DFT results

- V2Se in P4/nmm: r2SCAN+rVV10 cell volume (6 atoms) 94.42 Å³
- perovskite rubidium manganese trifluoride: r2SCAN+U cell volume 76.45 Å³, number of atoms in the cell 5, volume per atom 15.29 Å³
- VPtS3Te in P3m1: r2SCAN+rVV10 cell volume 126.0 Å³, number of formula units Z 1
- In4NPSbAs in I-4: PET-OMat-S (machine-learned potential) cell volume 416.6 Å³, number of formula units Z 2
- NiCa₂Ge₂ in C2/m, #12: GGA-PBEsol cell volume (Z = 4) 402.6 Å³
- Ge₃Si₅C₄ in Pm, #6: MS2 cell volume 160.8 Å³, number of atoms in the cell 12
- Zr8AgAuGa2 in P422: r2SCAN+SOC cell volume (12 atoms) 249.2 Å³
- Ta₂TeS₃ in P3m1, #156: r²SCAN cell volume (6 atoms) 134.3 Å³
- nickel selenate in Cmcm, #63: r2SCAN+U cell volume (24 atoms) 280.6 Å³
- bismuth platinate in Fd3̄m, #227: r²SCAN cell volume 1133 Å³, number of atoms in the cell 88, volume per atom 12.87 Å³
- TcZr in Pm3̄m, #221: r²SCAN cell volume 35.22 Å³, number of atoms in the cell 2
- AlScN₂ in P3m1, #156: r²SCAN cell volume 49.39 Å³, number of formula units Z 1, volume per atom 12.35 Å³